compound, symmetry, system, method, result
stannite HgCu₂GeS₄, -, -0.5% biaxial strain in the (110) plane, PET-OMAD-S (machine-learned potential), frequency of the lowest Γ-point optical mode (negative values denote imaginary frequencies) 40.44 1/cm
delafossite copper indium oxide, R3̄m, +1.5% shear strain between [1-100] and [11-20], hybrid DFT (HSE06), computed bandgap 1.7 eV
AgHf₄N₂, Cmcm, -, DFT (r2SCAN), reflectivity for light of wavelength 450 nm 47 %; reflectivity for light of wavelength 550 nm 47 %; reflectivity for light of wavelength 633 nm 49 %; reflectivity for light of wavelength 650 nm 50 %
AuCu₄Ca, F4̄3m, -, DFT (r2SCAN), bulk modulus K 109 GPa